Task: estimate the DFT (r2SCAN) result for Hf<sub>6</sub>Ni<sub>8</sub>Be<sub>15</sub> (space group Fm-3m, #225).
Answer: volume of the unit cell 1304 Å³ and number of formula units Z 4

Task: estimate the EAM (force field) result for Ta<sub>2</sub>Co (space group I4/mcm, #140).
Answer: volume of the unit cell 188.8 Å³ and number of formula units Z 4